DFT results

* SrLuNi8B2 (space group P6/mmm, No. 191): r²SCAN volume 12.4 A^3/atom